1. cubic Ba<sub>2</sub>NbWO<sub>6</sub> (No. 225): r2SCAN+U and HSE06 band center of the strongest IR absorption 526 cm⁻¹, maximum IR mode intensity 6777 km/mol, ΣI_IR 13806 km/mol, highest polar longitudinal optical phonon frequency 640 cm⁻¹
2. rhombohedral thallium(I) hexafluoroantimonate (No. 148): HSE06+BSE binding energy E<sub>bind</sub> of the lowest momentum-direct exciton 2.722 eV, energy of the lowest optically active exciton 4.080 eV, n<sub>BSE</sub>(589 nm) 1.720
3. monoclinic Pd<sub>2</sub>Al (No. 12): PET-OMat-S (machine-learned potential) arithmetic mean of the Voigt and Reuss shear moduli 44.08 GPa, aggregate Young's modulus Y (VRH) 120.7 GPa, Voigt-Reuss-Hill Poisson ratio ν<sub>VRH</sub> 0.369, polycrystalline P-wave velocity 4.871 km/s, polycrystalline transverse sound velocity 2.217 km/s, Debye temperature derived from elastic moduli 303.1 K
4. monoclinic KH<sub>2</sub>PO<sub>3</sub>S (No. 8): DFT (r2SCAN) (remark: signs depend on the cell's orientation) piezo constant e11 -0.17 C m⁻², piezo constant e12 -0.41 C m⁻², piezo constant e13 -0.14 C m⁻², piezo constant e15 0.03 C m⁻², piezo constant e24 0.20 C m⁻², piezo constant e26 -0.36 C m⁻²
5. orthorhombic MnIr<sub>4</sub>Ga<sub>3</sub> (No. 47), 193Ir Mössbauer parameters: DFT (r2SCAN) ⟨δ⟩ relative to Ir metal -1.01 mm/s
6. tetragonal magnesium boronitride (No. 123), C on the N site (CN) (6-fold site), 1-in-24 replacement: DFT (r2SCAN) lattice parameter a 3.088 Å, c lattice constant 7.886 Å, mean dopant-site bond length (CN = 6) 2.179 Å, ΔV<sub>atom</sub>/V<sub>atom</sub> 0.795 %
7. rhombohedral copper (No. 166): DFT (r2SCAN) imaginary part of the interband dielectric function at 0.5 eV 7.6, imaginary part of the interband dielectric function at 0.75 eV 7.0, imaginary part of the interband dielectric function at 1 eV 2.8, imaginary part of the interband dielectric function at 1.25 eV 2.2, imaginary part of the interband dielectric function at 1.5 eV 2.6, imaginary part of the interband dielectric function at 2 eV 12
8. tetragonal MgHf<sub>2</sub>In (No. 123): DFT (r2SCAN) R(450 nm) 48 %, R(550 nm) 48 %, R(633 nm) 51 %, R(650 nm) 51 %
9. orthorhombic C<sub>2</sub>H<sub>6</sub>MnO<sub>6</sub>S (No. 70): r2SCAN+U+rVV10 enthalpy of formation -1.05 eV atom⁻¹
10. tetragonal CaNiCN (No. 129): MACE-MPA-0 (machine-learned potential) lowest optical-branch frequency at the BZ center (negative for an imaginary mode) 120.4 cm⁻¹
11. Ca2Pd3Au4 (Fmmm): DFT (r2SCAN) DOS at E<sub>F</sub> with SOC 0.29 per eV per atom
12. orthorhombic Sn<sub>2</sub>TeSe<sub>2</sub> (No. 71): r2SCAN+rVV10 Sn–Se nearest-neighbor distance 2.78 Å, Sn–Te nearest-neighbor distance 2.99 Å
13. Hf2Mo (I4/mmm): DFT (r2SCAN) DOS at E<sub>F</sub> with SOC 1.10 per eV per atom
14. cubic Tb<sub>4</sub>Rh<sub>7</sub>Sb<sub>6</sub> (No. 229): DFT (r2SCAN) average Bader volume per Tb atom 16.1 Å³, average Bader volume per Rh atom 19.4 Å³, average Bader volume per Sb atom 22.4 Å³
15. Cu3VO4 (R3c): r2SCAN+U G 12 GPa, Young's modulus (Y) 31 GPa
16. Pm3AgO6 (P-1): DFT (r2SCAN) electron effective mass m<sub>e</sub>* (7° off the b-axis) 0.83 mₑ, electron mass 20° off the a-axis 2.7 mₑ, electron effective mass at 9° from [101] 5.4 mₑ